Computed values

| Formula | Space group | System | Method | Remark | Result |
|---|---|---|---|---|---|
| SiP₂O₇ | P6₃/m | Al-for-Si substitution | r²SCAN with HSE06 band edges | further charges may be stable | emission FWHM at 300 K for electron capture in charge state 0 0.98 eV |
| SbO(AsO4) | P212121 | Si on As's site | r²SCAN with HSE06 band edges | further charges may be stable | emission FWHM at 300 K for electron capture in charge state 0 0.76 eV |
| langasite-type Ca₃Al₃NbSi₂O₁₄ | - | La-for-Ca substitution | r²SCAN with HSE06 band edges | further charges may be stable | free-to-bound emission linewidth at 300 K (hole capture in charge state 0) 0.73 eV |
| FeSi4As4 | P1 | N on As's site, site 1a at 0.76 0.66 0.57 | r²SCAN with HSE06 band edges | further charges may be stable | free-to-bound emission linewidth at 300 K (hole capture in charge state -2) 0.36 eV |
| palmierite-type Ba₃(PO₄)₂ | - | N-for-O substitution, 18h site at (0.15, 0.85, 0.57) | r²SCAN with HSE06 band edges | - | emission FWHM at 300 K for electron capture in charge state 0 0.74 eV |
| Li5AlO4 | Pbca | N on O's site, site 8c at 0.01 0.51 0.75 | r²SCAN with HSE06 band edges | - | emission FWHM at 300 K for electron capture in charge state 0 0.72 eV |
| Zn2As2O7 | C2/c | N on O's site, site 8f at 0.13 0.5 0.77 | r²SCAN with HSE06 band edges | - | emission FWHM at 300 K for electron capture in charge state 0 0.63 eV |
| Rb2Li2SiO4 | P-1 | N on O's site, site 2i at 0.14 0.36 0.61 | r²SCAN with HSE06 band edges | - | free-to-bound emission linewidth at 300 K (hole capture in charge state -1) 0.73 eV |